Simulation summary

TeO (#4) was studied in r²SCAN+rVV10, where its magnetic moment per formula unit equals 0.00 μB.

CeCdTl (#194) was studied in DFT-r2SCAN, where its magnetic moment per formula unit equals 0.00 μB.

PdAuRe2N4 (Pmmm) was studied in DFT-r2SCAN, where its magnetic moment per formula unit equals 0.00 μB.

YbNiSi (#62) was studied in DFT-r2SCAN, where its magnetic moment per formula unit equals 0.00 μB.

CsAlTi2O6 (#71) was studied in r²SCAN+rVV10, where its magnetic moment per formula unit equals 0.00 μB.

Within DFT-r2SCAN, LaCuSeS (#59) is found to have a magnetic moment per formula unit of 0.00 μB.

Tl3Bi2Mn2Cl13 (#8) was studied in DFT-r2SCAN, where its magnetic moment per formula unit equals 0.00 μB.

Within LDA+U, Mn2ZrWO8 (#38) (remark: another spin order may be lower) is found to have a magnetic moment per formula unit of 8.00 μB.

Ta3V2B6 (Cmmm) was studied in DFT-r2SCAN, where its magnetic moment per formula unit equals 0.00 μB.

Within optB86b-vdW, Li2LuCu2Te4 (P-3m1) is found to have a magnetic moment per formula unit of 0.00 μB.

ScMnCl5 (C2/c) was studied in DFT-r2SCAN (remark: other calculations of this phase find no net moment), where its magnetic moment per formula unit equals 5.00 μB.

Within PBEsol+SOC, La2Co2NiPtAs4 (#21) (remark: another spin order may be lower) is found to have a magnetic moment per formula unit of 2.12 μB.

CuCoO3 (R32) was studied in r²SCANh, where its magnetic moment per formula unit equals 2.0 μB.

Within DFT-PBE, TiNbO4 (#119) is found to have a magnetic moment per formula unit of 0.67 μB.

Within DFT-r2SCAN, Li2TaAl5 (#123) is found to have a magnetic moment per formula unit of 0.00 μB.

Ba3Si2Se2 (#11) was studied in DFT-r2SCAN, where its magnetic moment per formula unit equals 0.00 μB.